Simulation summary

crystal & symmetry & theory & energy of formation [eV/atom] \\
\hline
Tm3PbC & Pm-3m, no. 221 & r²SCAN & -0.73 \\
arsenopyrite-type RuSbS & - & HSE06 & -0.62 \\
HgBH3Te & Pnma, no. 62 & r2SCAN+rVV10 & -0.01 \\
ordered In0.25Ga0.75Se & P2/m, no. 10 & rVV10 & -0.52 \\